Calculated properties

BaTe3 (space group P-421m); HSE06+SOC; undoped Seebeck coefficient (900 K): -274 μV/K
InGa5As4 (space group R3m); HSE06+SOC; undoped Seebeck coefficient (a, 300 K): -2 μV/K; undoped Seebeck coefficient (a, 600 K): -3 μV/K; undoped Seebeck coefficient (c, 300 K): 92 μV/K; undoped Seebeck coefficient (c, 600 K): 130 μV/K; undoped Seebeck coefficient (c, 900 K): 151 μV/K
trigonal Zn2TeSe (space group P3m1); r²SCAN+SOC (remark: The undoped crystal's own electrons and holes change the coefficient by 10 μV/K or more up to 10¹⁸ per cm³ at 900 K, and the second set's often at heavier doping and lower temperature too. Those values hang on the gap, and on giving electrons and holes the same relaxation time. r2SCAN usually makes a gap too narrow. HSE06 gives these bands a gap of 1.21 eV); undoped Seebeck coefficient (600 K): -315 μV/K; undoped Seebeck coefficient (900 K): -236 μV/K
tetragonal La3WN5 (space group I4/mcm); r²SCAN+SOC (remark: The undoped crystal's own electrons and holes change the coefficient by 10 μV/K or more up to 10¹⁸ per cm³ at 900 K, and the second set's often at heavier doping and lower temperature too. Those values hang on the gap, and on giving electrons and holes the same relaxation time. r2SCAN usually makes a gap too narrow. HSE06 gives these bands a gap of 1.57 eV); undoped Seebeck coefficient (a, 600 K): 366 μV/K; undoped Seebeck coefficient (a, 900 K): 299 μV/K; undoped Seebeck coefficient (c, 600 K): -638 μV/K; undoped Seebeck coefficient (c, 900 K): -410 μV/K
monoclinic IrSbAs (space group P21/c); r²SCAN+SOC (remark: The undoped crystal's own electrons and holes change the coefficient by 10 μV/K or more up to 10¹⁸ per cm³ at 900 K, and the second set's often at heavier doping and lower temperature too. Those values hang on the gap, and on giving electrons and holes the same relaxation time. r2SCAN usually makes a gap too narrow. HSE06 gives these bands a gap of 1.22 eV); undoped Seebeck coefficient (best conducting, 600 K): 410 μV/K; undoped Seebeck coefficient (best conducting, 900 K): 283 μV/K; undoped Seebeck coefficient (second, 600 K): 143 μV/K; undoped Seebeck coefficient (second, 900 K): 145 μV/K; undoped Seebeck coefficient (third, 600 K): 35 μV/K; undoped Seebeck coefficient (third, 900 K): 18 μV/K
orthorhombic CaMgSn (space group Pnma); r²SCAN+SOC (remark: The undoped crystal's own electrons and holes change the coefficient by 10 μV/K or more up to 10²⁰ per cm³ at 300 K, up to 10²⁰ at 600 K and up to 10²⁰ at 900 K, and the second set's often at heavier doping and lower temperature too. Those values, of which some even have their sign reversed, hang on the overlap, and on giving electrons and holes the same relaxation time. r2SCAN can close a real gap. HSE06 gives these bands no gap); undoped Seebeck coefficient (300 K): -34 μV/K; undoped Seebeck coefficient (600 K): -39 μV/K; undoped Seebeck coefficient (900 K): -39 μV/K
cubic Ca6Ge2NF (space group Fm-3m); r²SCAN+SOC (remark: The undoped crystal's own electrons and holes change the coefficient by 10 μV/K or more up to 10¹⁸ per cm³ at 600 K and up to 10¹⁹ at 900 K, and the second set's often at heavier doping and lower temperature too. Those values hang on the gap, and on giving electrons and holes the same relaxation time. r2SCAN usually makes a gap too narrow. HSE06 gives these bands a gap of 0.66 eV); undoped Seebeck coefficient (300 K): -15 μV/K; undoped Seebeck coefficient (600 K): 17 μV/K; undoped Seebeck coefficient (900 K): 32 μV/K
tetragonal Cd4TeSe2S (space group I-42m); HSE06+SOC; undoped Seebeck coefficient (a, 900 K): -609 μV/K; undoped Seebeck coefficient (c, 900 K): -584 μV/K
Ag2GeTe3 (space group Cc); r²SCAN+SOC (remark: The undoped crystal's own electrons and holes change the coefficient by 10 μV/K or more up to 10¹⁹ per cm³ at 300 K, up to 10¹⁹ at 600 K and up to 10²⁰ at 900 K, and the second set's often at heavier doping and lower temperature too. Those values, of which some even have their sign reversed, hang on the gap, and on giving electrons and holes the same relaxation time. r2SCAN usually makes a gap too narrow. HSE06 gives these bands a gap of 0.27 eV); undoped Seebeck coefficient (third, 300 K): -109 μV/K; undoped Seebeck coefficient (third, 600 K): -42 μV/K; undoped Seebeck coefficient (third, 900 K): -10 μV/K
orthorhombic MgOs3B4 (space group Cmcm); HSE06+SOC; undoped Seebeck coefficient (a, 300 K): -3 μV/K; undoped Seebeck coefficient (a, 600 K): -5 μV/K; undoped Seebeck coefficient (a, 900 K): -6 μV/K; undoped Seebeck coefficient (b, 300 K): 5 μV/K; undoped Seebeck coefficient (b, 600 K): 11 μV/K; undoped Seebeck coefficient (b, 900 K): 17 μV/K
trigonal BiInWO6 (space group P-31c); r²SCAN+SOC; undoped Seebeck coefficient (c, 900 K): 176 μV/K
ZrCuSiAs (space group P4/nmm); HSE06+SOC; undoped Seebeck coefficient (a, 900 K): -19 μV/K; undoped Seebeck coefficient (c, 300 K): -1 μV/K; undoped Seebeck coefficient (c, 900 K): -4 μV/K